Computed values

Ag3Sb (Pm-3m) by r²SCAN+rVV10 => unit cell volume 75.64 Å³, number of atoms in the cell 4
Ba6Ni2S3O5 (C2) by PBEsol => unit cell volume (Z = 2) 710.9 Å³, volume per atom 22.22 Å³
AlLuN4Sc2 (I-4m2) by r²SCAN => unit cell volume (16 atoms) 181.3 Å³, volume per atom 11.33 Å³
Tc2Os6IrC (P3m1) by r²SCAN => unit cell volume (10 atoms) 132.0 Å³
InGaTe2 (P-6m2) by SevenNet-0+D3(BJ) (machine-learned potential) => unit cell volume 259.5 Å³, number of formula units Z 2
Ce3K4S8 (R-3m) by r²SCAN+rVV10 => unit cell volume (hexagonal axes, Z = 3) 1384 Å³
Br3ClF2SnTl2 (Cm) by r²SCAN+rVV10 => unit cell volume (18 atoms) 475.5 Å³, volume per atom 26.42 Å³
AsNaTc (P4/nmm) by r²SCAN+rVV10 => unit cell volume (6 atoms) 113.3 Å³
Cr3F2O6Os (P2) by r²SCAN+rVV10 => unit cell volume 121.3 Å³, number of formula units Z 1, volume per atom 10.11 Å³
La2ScTiO6 (Fm-3m) by PBEsol => unit cell volume 499.4 Å³, number of formula units Z 4
AlRu3Ti2 (Cmmm) by HSE06 => unit cell volume (Z = 2) 166.1 Å³
SrCa7 (P-6m2) by r²SCAN => unit cell volume 359.7 Å³, number of formula units Z 1
gahnite (Al2O4Zn) by RPBE => unit cell volume 558.4 Å³, number of formula units Z 8
InBNSb (P3m1) by PBE+D3(BJ) => unit cell volume (4 atoms) 69.96 Å³, volume per atom 17.49 Å³
BiP2S7Tl2 (C2/c) by PBEsol => unit cell volume (Z = 8) 2425 Å³
Cu2Mg2Si3 (C2/m) by PET-OMat-S (machine-learned potential) => unit cell volume 216.6 Å³, number of atoms in the cell 14
Mg3S2SeTeZn (Pm) by PBEsol => unit cell volume 198.7 Å³, number of formula units Z 1
CaZrO3 (R3c) by MACE-MPA-0+D3(BJ) (machine-learned potential) => unit cell volume (hexagonal axes, 30 atoms) 404.6 Å³
CdCuY2 (P4/mmm) by N12 => unit cell volume (Z = 1) 92.81 Å³
Al4Co8HfNb3 (Pm-3m) by MACE-MPA-0 (machine-learned potential) => unit cell volume (Z = 1) 210.5 Å³
Au7In2Si2Sr (C2/m) by r²SCAN => unit cell volume (Z = 2) 518.2 Å³
Li3VF6 (Pna21) by r²SCAN+U => unit cell volume 401.6 Å³, number of atoms in the cell 40, volume per atom 10.04 Å³
pyrite-type N2Si by r²SCAN-L => unit cell volume 87.90 Å³, number of atoms in the cell 12
AlLaPt (P-62m) by r²SCAN => unit cell volume (9 atoms) 196.6 Å³
GaNi2S3 (Cc) by r²SCAN => unit cell volume 424.8 Å³, number of formula units Z 4, volume per atom 17.70 Å³
Heusler Co2FeIn (Fm-3m) by SevenNet-0 (machine-learned potential) => unit cell volume 212.5 Å³, number of formula units Z 4
CaMg2Pt2 (I4/mmm) by r²SCAN => unit cell volume 204.7 Å³, number of atoms in the cell 10
Se3Y2 (R-3m) by PBE+D3(BJ) => unit cell volume (hexagonal axes) 410.4 Å³, number of formula units Z 3
Si2B11P (Cmc21) by r²SCAN => unit cell volume (Z = 4) 576.2 Å³
GeO4Si (Pmn21) by PET-OMat-S+D3(BJ) (machine-learned potential) => unit cell volume 104.7 Å³, number of atoms in the cell 12
AlAs2In4P3 (Imm2) by HSE06 => unit cell volume 510.6 Å³, number of formula units Z 2, volume per atom 25.53 Å³
AuCu3-type LaPd3 by r²SCAN => unit cell volume 74.16 Å³, number of atoms in the cell 4, volume per atom 18.54 Å³